[DFT (r2SCAN)] OsSr2NaO6(10-1) slab (P21/c), top layer O, then O and O: surface energy = 0.85 J/m^2
[r²SCAN+rVV10] Sr6Te3Se2S (C2/m), at 600 K: cubic anharmonic force as a percentage of the harmonic force at classical thermal displacements = 26, 100 × τ_4ph⁻¹/τ_total⁻¹ for heat-carrying modes = 16, percent of lattice heat conduction due to interband phonon tunneling = 11
[r²SCAN+SOC] Rb2MoBr2F4 (I4/mmm): μ₀M_spin = 0.10 T
[DFT (PBEsol)] Pd3LaSi (P4mm): lowest zone-centre optic mode frequency (negative when imaginary) = 87.51 cm⁻¹, basal-plane ρe-ph at 300 K = 36.19 micro-ohm cm, phonon-limited resistivity along the c axis at 300 K = 20.12 micro-ohm cm, EPC constant λ = 0.426, electron mean free path at 300 K = 6.052 nm
[DFT (r2SCAN)] TaLa3O7 (Cmmm): me* = 1.10 m0
[r²SCAN+rVV10] SnCoF6 (R-3): maximum atom-resolved spin moment = 2.704 Bohr magnetons
[hybrid DFT (HSE06)] 2H-WS2 (P63/mmc), defect pair of a W monovacancy and a Cl substitutional on S: Eb for Fermi energy at the valence band edge (> 0 is attractive) = 1.61 eV, Eb for Fermi energy at mid-gap (> 0 is attractive) = 2.30 eV, Eb for neutral pair from neutral constituents (> 0 is attractive) = 2.73 eV
[DFT (r2SCAN)] Mo4La3O16F (P-1): elastic modulus c11 = 123 GPa, elastic modulus c12 = 33.4 GPa, elastic modulus c13 = 47.5 GPa, elastic modulus c22 = 108 GPa, elastic modulus c23 = 34.0 GPa, elastic modulus c33 = 122 GPa
[DFT (r2SCAN)] Ni4Fe3V (I4/mmm): bulk modulus B = 192 GPa
[DFT (r2SCAN)] Ru2ZrP2 (I4/mmm) (remark: metallic, and in good metals electrons carry most of the heat): B/G = 2.23, longitudinal elastic wave velocity (vl) = 6.68 km/s, vt = 3.54 km/s, mean sound velocity vm = 3.95 km/s, Debye temperature = 482 K, κL,min = 1.3 W/m·K
[r²SCAN+rVV10] SmKSe4 (P4/nbm) (remark: 4f levels left out): energy above the convex hull = 0.0 meV/atom, ρ_calc = 5.16 g/cm3
[r²SCAN+rVV10] FrHPo (Amm2): real permittivity ε′ at 633 nm = 1.0, imaginary permittivity ε″ at 633 nm = 0.25
[DFT (r2SCAN)] Zn6HfY5 (Immm): 4d-projected local density of states at the Fermi level per eV per yttrium atom = 1.08, 5d-projected local density of states at the Fermi level per eV per hafnium atom = 1.21, 3d-projected local density of states at the Fermi level per eV per zinc atom = 0.019
[r²SCAN+rVV10 with HSE06 band edges] GaYBa2Te5 (Cmc21), Fe substitutional on Ga: emission FWHM at 300 K for hole capture in charge state -1 = 0.26 eV
[HSE06+SOC] AgBO2 (C2/c), electrons: max. power factor/τ (T = 300 K) = 4.5 ×10¹⁰ W/(m K² s), max. power factor/τ (T = 600 K) = 12 ×10¹⁰ W/(m K² s), max. power factor/τ (T = 900 K) = 22 ×10¹⁰ W/(m K² s)
[r²SCAN+rVV10 shifted to the HSE06 gap] BaS (P63/mmc): threshold energy for direct absorption of 1 per micrometer = 3.16 eV, calculated absorption edge offset above Eg = 0.32 eV, threshold energy for direct absorption of 10 per micrometer = 3.53 eV, α at 589 nm (direct transitions only) = 0.00 per μm, ideal solar cell efficiency η (thickness L = 0.5 μm, direct absorption) = 2.7 %